| crystal | space group | functional | result |
|---|---|---|---|
| FeVO4 | Cmcm | HSE06 | unit-cell volume (Z = 4) 286.3 Å³ |
| monoclinic Y4PtInGe4 | No. 12 | r²SCAN | cell volume V 871.2 Å³; number of formula units Z 4 |
| Ba2ZnMoO6 | Fm-3m | PBEsol | unit-cell volume (40 atoms) 524.6 Å³ |
| rhombohedral Al6GaSb3As4 | No. 160 | SevenNet-l3i5 (machine-learned potential) | unit cell volume (hexagonal axes, Z = 3) 1114 Å³; volume per atom 26.52 Å³ |
| ThHf2N4 | Pnma | r2SCAN+rVV10 | volume of the unit cell (Z = 4) 367.1 Å³ |
| WIrRhAl | I4/mmm | MS-PBEl | unit-cell volume (16 atoms) 223.5 Å³ |
| orthorhombic Li8Sr4Fe4Al4As11P | No. 35 | r²SCAN | unit cell volume 1240 Å³; number of formula units Z 2 |
| cubic NaLuRuH6 | No. 216 | r²SCAN | conventional cell volume 326.3 Å³; number of formula units Z 4 |
| monoclinic ordered MoSe0.25Te1.75 | No. 8 | rVV10 | unit cell volume (24 atoms) 623.3 Å³; volume per atom 25.97 Å³ |
| tetragonal Ag2InGaTe4 | No. 82 | r²SCAN | cell volume 518.1 Å³; number of formula units Z 2; volume per atom 32.38 Å³ |
| EuGe2-type calcium disilicide | - | SevenNet-0 (machine-learned potential) | cell volume 65.17 Å³; number of atoms in the cell 3; volume per atom 21.72 Å³ |
| Ca2TiF6 | P-3m1 | r²SCAN | unit-cell volume 228.2 Å³; number of atoms in the cell 18; volume per atom 12.68 Å³ |
| Ti3MoNi2 | P4/mmm | SOGGA | volume of the conventional unit cell (6 atoms) 82.52 Å³; volume per atom 13.75 Å³ |
| monoclinic CH3O3 | No. 14 | r2SCAN+rVV10 | conventional cell volume (28 atoms) 229.6 Å³; volume per atom 8.200 Å³ |
| cubic BaSrY4O8 | No. 216 | LAK | unit cell volume 986.7 Å³; number of formula units Z 4 |
| cubic Sr6HfO8 | No. 225 | PET-OMAD-S (machine-learned potential) | unit cell volume (Z = 4) 1019 Å³ |
| C9H16CuN2O7 | P-1 | r2SCAN+rVV10 | conventional cell volume (Z = 2) 617.4 Å³; volume per atom 8.820 Å³ |
| monoclinic Ga3BAs3Sb | No. 8 | r²SCAN | unit cell volume 348.7 Å³; number of atoms in the cell 16; volume per atom 21.79 Å³ |
| rock-salt HfC | Fm-3m | PBEsol | unit-cell volume (8 atoms) 97.66 Å³ |
| Tl2CaOsO6 | C2/m | r²SCAN | unit-cell volume 290.2 Å³; number of formula units Z 2 |
| monoclinic CaP2N4 | No. 9 | r²SCAN | unit-cell volume (Z = 4) 326.1 Å³ |
| MgS | F-43m | HSE06+D3 | unit cell volume (8 atoms) 175.0 Å³ |
| tetragonal Na2SrTeI2 | No. 129 | r2SCAN+rVV10 | unit-cell volume (12 atoms) 416.6 Å³; volume per atom 34.72 Å³ |
| Nb2Pt | P4/nmm | WC | unit-cell volume 101.6 Å³; number of formula units Z 2 |